With r2SCAN, we obtain for V3Mo2Pd (P4/mmm) an unscreened intraband plasma energy of 3.52 eV, a lowest principal unscreened plasma frequency of 2.50 eV, a lowest plasmon energy of 11.55 eV, a plasmonic figure of merit −ε′/ε″ at 633 nm of 0.36, a total solar absorptance of an opaque surface of 33 % and a daylight transmittance of a 10 nm film of 16 %.
Calculations on HfZr2Ir2In3 (Amm2) with r2SCAN yield an unscreened intraband plasma energy of 3.36 eV, a lowest principal unscreened plasma frequency of 2.16 eV, a lowest plasmon energy of 14.75 eV, a total solar absorptance of an opaque surface of 41 %, a daylight transmittance of a 10 nm film of 18 % and a hyperbolic bandwidth of 0.06 eV.
With r2SCAN, we obtain for Al1 Mg2 (Cmcm) an unscreened intraband plasma energy of 8.04 eV, a lowest principal unscreened plasma frequency of 7.62 eV, a lowest plasmon energy of 12.56 eV, a plasmonic figure of merit −ε′/ε″ at 633 nm of 2.0, a total solar absorptance of an opaque surface of 13 % and a daylight transmittance of a 10 nm film of 16 %.
With r2SCAN, we obtain for Al6 Au2 Ga1 (Immm) an unscreened intraband plasma energy of 5.02 eV, a lowest principal unscreened plasma frequency of 4.85 eV, a lowest plasmon energy of 16.09 eV, a total solar absorptance of an opaque surface of 44 %, a daylight transmittance of a 10 nm film of 24 % and a hyperbolic bandwidth of 0.00 eV.
With r2SCAN, we obtain for Au14 Ga1 Zn1 (Cmmm) an unscreened intraband plasma energy of 7.10 eV, a lowest principal unscreened plasma frequency of 6.98 eV, a plasmonic figure of merit −ε′/ε″ at 633 nm of 2.4, a total solar absorptance of an opaque surface of 22 %, a daylight transmittance of a 10 nm film of 49 % and a hyperbolic bandwidth of 0.00 eV.
With r2SCAN+rVV10, we obtain for CaYSb (I4/mmm) an unscreened intraband plasma energy of 2.36 eV, a lowest principal unscreened plasma frequency of 1.11 eV, a lowest plasmon energy of 13.22 eV, a total solar absorptance of an opaque surface of 63 %, a daylight transmittance of a 10 nm film of 49 % and a hyperbolic bandwidth of 0.00 eV.
Calculations on C1 La2 (Cmce) with r2SCAN+rVV10 yield an unscreened intraband plasma energy of 3.24 eV, a lowest principal unscreened plasma frequency of 2.61 eV, a lowest plasmon energy of 11.58 eV, a total solar absorptance of an opaque surface of 52 %, a daylight transmittance of a 10 nm film of 28 % and a hyperbolic bandwidth of 0.00 eV.
Calculations on Y6Se5S (C2/m) with r2SCAN yield an unscreened intraband plasma energy of 2.49 eV, a lowest principal unscreened plasma frequency of 2.19 eV, a lowest plasmon energy of 17.10 eV, a plasmonic figure of merit −ε′/ε″ at 633 nm of 1.3, a total solar absorptance of an opaque surface of 39 % and a daylight transmittance of a 10 nm film of 64 %.
With r2SCAN, we obtain for B1 Ba1 Ru2 Sn2 (P4/mmm) an unscreened intraband plasma energy of 3.23 eV, a lowest principal unscreened plasma frequency of 3.00 eV, a lowest plasmon energy of 5.24 eV, a total solar absorptance of an opaque surface of 53 %, a daylight transmittance of a 10 nm film of 34 % and a hyperbolic bandwidth of 0.00 eV.
With r2SCAN, we obtain for Co5 Mn3 (Cmmm) an unscreened intraband plasma energy of 4.14 eV, a lowest principal unscreened plasma frequency of 4.06 eV, a lowest plasmon energy of 9.10 eV, a plasmonic figure of merit −ε′/ε″ at 633 nm of 0.33, a total solar absorptance of an opaque surface of 40 % and a daylight transmittance of a 10 nm film of 26 %.
With r2SCAN, we obtain for Y3Mg3Pd2Cu (P-62m) an unscreened intraband plasma energy of 3.68 eV, a lowest principal unscreened plasma frequency of 2.92 eV, a lowest plasmon energy of 11.67 eV, a plasmonic figure of merit −ε′/ε″ at 633 nm of 0.61, a total solar absorptance of an opaque surface of 34 % and a daylight transmittance of a 10 nm film of 32 %.
With r2SCAN, we obtain for Rh1 V3 (Cmcm) an unscreened intraband plasma energy of 3.81 eV, a lowest principal unscreened plasma frequency of 3.56 eV, a lowest plasmon energy of 10.34 eV, a plasmonic figure of merit −ε′/ε″ at 633 nm of 0.30, a total solar absorptance of an opaque surface of 32 % and a daylight transmittance of a 10 nm film of 14 %.
Calculations on Al1 P2 Zr6 (P-62m) with r2SCAN yield an unscreened intraband plasma energy of 2.31 eV, a lowest principal unscreened plasma frequency of 1.76 eV, a lowest plasmon energy of 17.87 eV, a plasmonic figure of merit −ε′/ε″ at 633 nm of 0.25, a total solar absorptance of an opaque surface of 44 % and a daylight transmittance of a 10 nm film of 26 %.
Calculations on Cr1 Ir3 (P6_3/mmc) with r2SCAN yield an unscreened intraband plasma energy of 6.35 eV, a lowest principal unscreened plasma frequency of 6.02 eV, a total solar absorptance of an opaque surface of 35 %, a daylight transmittance of a 10 nm film of 7 %, a hyperbolic bandwidth of 0.00 eV and an average interband contribution to Im(ε) in the 800–2500 nm range of 34.
With r2SCAN, we obtain for B4 Nb1 Zr1 (P6/mmm) an unscreened intraband plasma energy of 7.01 eV, a lowest principal unscreened plasma frequency of 6.58 eV, a lowest plasmon energy of 22.01 eV, a plasmonic figure of merit −ε′/ε″ at 633 nm of 0.53, a total solar absorptance of an opaque surface of 36 % and a daylight transmittance of a 10 nm film of 32 %.
With r2SCAN, we obtain for Ir1 Pd2 Sc3 (Cmmm) an unscreened intraband plasma energy of 5.31 eV, a lowest principal unscreened plasma frequency of 5.22 eV, a lowest plasmon energy of 11.09 eV, a plasmonic figure of merit −ε′/ε″ at 633 nm of 0.50, a total solar absorptance of an opaque surface of 38 % and a daylight transmittance of a 10 nm film of 49 %.
With r2SCAN, we obtain for Pu3SnC (Pm-3m) an unscreened intraband plasma energy of 1.24 eV, a lowest plasmon energy of 12.90 eV, a total solar absorptance of an opaque surface of 52 %, a daylight transmittance of a 10 nm film of 23 % and an average interband contribution to Im(ε) in the 800–2500 nm range of 18.
Calculations on La2 Pd4 Sn3 Zn1 (P-4m2) with r2SCAN yield an unscreened intraband plasma energy of 3.95 eV, a lowest principal unscreened plasma frequency of 3.39 eV, a lowest plasmon energy of 11.45 eV, a plasmonic figure of merit −ε′/ε″ at 633 nm of 0.25, a total solar absorptance of an opaque surface of 41 % and a daylight transmittance of a 10 nm film of 37 %.
With r2SCAN, we obtain for Au1 Ba1 Ga2 Ge1 (P4mm) an unscreened intraband plasma energy of 4.33 eV, a lowest principal unscreened plasma frequency of 2.97 eV, a lowest plasmon energy of 11.81 eV, a plasmonic figure of merit −ε′/ε″ at 633 nm of 0.43, a total solar absorptance of an opaque surface of 37 % and a daylight transmittance of a 10 nm film of 31 %.
With r2SCAN, we obtain for In1 Pd3 Zr2 (P-3m1) an unscreened intraband plasma energy of 2.59 eV, a lowest plasmon energy of 12.07 eV, a plasmonic figure of merit −ε′/ε″ at 633 nm of 0.06, a total solar absorptance of an opaque surface of 46 %, a daylight transmittance of a 10 nm film of 38 % and a hyperbolic bandwidth of 0.00 eV.
Calculations on C1 Fe1 Sc2 Sn1 (P4/mmm) with r2SCAN yield an unscreened intraband plasma energy of 2.76 eV, a lowest principal unscreened plasma frequency of 2.57 eV, a lowest plasmon energy of 15.44 eV, a total solar absorptance of an opaque surface of 50 %, a daylight transmittance of a 10 nm film of 30 % and a hyperbolic bandwidth of 0.00 eV.
Calculations on Al2 Hf6 Rh1 (P-62m) with r2SCAN yield an unscreened intraband plasma energy of 3.70 eV, a lowest principal unscreened plasma frequency of 2.17 eV, a lowest plasmon energy of 16.14 eV, a total solar absorptance of an opaque surface of 44 %, a daylight transmittance of a 10 nm film of 23 % and a hyperbolic bandwidth of 0.00 eV.
Calculations on Sr2Cu2Sn3 (Cmcm) with r2SCAN yield an unscreened intraband plasma energy of 3.33 eV, a lowest principal unscreened plasma frequency of 2.39 eV, a lowest plasmon energy of 12.26 eV, a total solar absorptance of an opaque surface of 50 %, a daylight transmittance of a 10 nm film of 22 % and a hyperbolic bandwidth of 0.00 eV.
Calculations on La2 Ni1 Rh2 (Cmce) with r2SCAN yield an unscreened intraband plasma energy of 2.45 eV, a lowest principal unscreened plasma frequency of 2.37 eV, a lowest plasmon energy of 10.33 eV, a total solar absorptance of an opaque surface of 44 %, a daylight transmittance of a 10 nm film of 20 % and a hyperbolic bandwidth of 0.00 eV.
With r2SCAN, we obtain for Ag4 Al1 Zn3 (P4/mmm) an unscreened intraband plasma energy of 8.18 eV, a lowest principal unscreened plasma frequency of 7.81 eV, a lowest plasmon energy of 10.53 eV, a plasmonic figure of merit −ε′/ε″ at 633 nm of 0.68, a total solar absorptance of an opaque surface of 22 % and a daylight transmittance of a 10 nm film of 22 %.
With r2SCAN, we obtain for Pt1 Rh8 (I4/mmm) an unscreened intraband plasma energy of 8.69 eV, a lowest principal unscreened plasma frequency of 8.62 eV, a lowest plasmon energy of 8.87 eV, a plasmonic figure of merit −ε′/ε″ at 633 nm of 1.2, a total solar absorptance of an opaque surface of 16 % and a daylight transmittance of a 10 nm film of 11 %.
With r2SCAN, we obtain for Sr2AuGe3 (Fmmm) an unscreened intraband plasma energy of 1.94 eV, a lowest principal unscreened plasma frequency of 1.42 eV, a lowest plasmon energy of 12.84 eV, a total solar absorptance of an opaque surface of 56 %, a daylight transmittance of a 10 nm film of 25 % and a hyperbolic bandwidth of 0.00 eV.
With r2SCAN, we obtain for In4 Sn4 Sr3 (Immm) an unscreened intraband plasma energy of 3.91 eV, a lowest principal unscreened plasma frequency of 2.79 eV, a lowest plasmon energy of 11.24 eV, a plasmonic figure of merit −ε′/ε″ at 633 nm of 0.23, a total solar absorptance of an opaque surface of 37 % and a daylight transmittance of a 10 nm film of 21 %.
With r2SCAN, we obtain for MgZrPt2Zn2 (P-3m1) an unscreened intraband plasma energy of 5.65 eV, a lowest principal unscreened plasma frequency of 4.89 eV, a lowest plasmon energy of 14.46 eV, a plasmonic figure of merit −ε′/ε″ at 633 nm of 0.26, a total solar absorptance of an opaque surface of 35 % and a daylight transmittance of a 10 nm film of 27 %.
Calculations on Co1 Ga1 Rh1 Zr1 (F-43m) with r2SCAN yield an unscreened intraband plasma energy of 3.20 eV, a lowest plasmon energy of 15.69 eV, a total solar absorptance of an opaque surface of 52 %, a daylight transmittance of a 10 nm film of 23 % and an average interband contribution to Im(ε) in the 800–2500 nm range of 22.
With r2SCAN, we obtain for Bi2 Ca1 Pd4 (P4_2/mnm) an unscreened intraband plasma energy of 3.32 eV, a lowest principal unscreened plasma frequency of 2.69 eV, a lowest plasmon energy of 11.50 eV, a plasmonic figure of merit −ε′/ε″ at 633 nm of 0.53, a total solar absorptance of an opaque surface of 38 % and a daylight transmittance of a 10 nm film of 32 %.
With r2SCAN, we obtain for Ca2Pd6Sb (C2/m) an unscreened intraband plasma energy of 4.01 eV, a lowest principal unscreened plasma frequency of 3.53 eV, a plasmonic figure of merit −ε′/ε″ at 633 nm of 0.36, a total solar absorptance of an opaque surface of 40 %, a daylight transmittance of a 10 nm film of 32 % and a hyperbolic bandwidth of 0.00 eV.